Computed values

Ba2CoBr6 (P21/c) by r²SCAN+U+rVV10 -> Ba 5p orbital occupancy per atom 6.0, centroid of the occupied Ba 5p PDOS (E_VBM = 0) -11.44 eV, Co 3d orbital occupancy per atom 7.3, centroid of the occupied Co 3d PDOS (E_VBM = 0) -3.25 eV, Br 4p orbital occupancy per atom 5.7, centroid of the occupied Br 4p PDOS (E_VBM = 0) -1.50 eV
orthorhombic ordered Ba0.5Sr0.5NiAs2 (Amm2) by r²SCAN -> As 4p orbital occupancy per atom 3.9, normalized first moment of the occupied As 4p projected density of states about E_F -3.27 eV